hexagonal ZnSr2SeO6 [#194] | DFT-r2SCAN | computed minimum direct energy gap: 1.27 eV